First-principles data

Be<sub>2</sub>GeSiN<sub>4</sub> in Pmc2<sub>1</sub>
functional: r2SCAN
lattice thermal conductivity along the a axis at 300 K from the Boltzmann transport equation with r2SCAN: 149.75 W/m·K
lattice thermal conductivity along the b axis at 300 K (BTE, r2SCAN): 43.29 W/m·K
κ<sub>L</sub>,c(300 K) from DFT (r2SCAN) + phonon BTE: 81.33 W/m·K
phonon MFP at 50% of cumulative κ<sub>L</sub> at 300 K from the Boltzmann transport equation with r2SCAN: 128.1 nm
lattice contribution to the thermal conductivity at 300 K (directional average, single isotope per element, r2SCAN + BTE): 108.69 W/m·K
τ<sub>4ph</sub>⁻¹/τ<sub>tot</sub>⁻¹ for heat-carrying modes (r2SCAN-BTE, T = 300 K): 2.0 %